Computed values

We ran r²SCAN+rVV10 on tetragonal TaIrPtNi (I-4m2) and found that its ρ0λ within the basal plane is 13.77 10⁻¹⁶ Ω m² and its (ρλ)_c is 7.632 10⁻¹⁶ Ω m².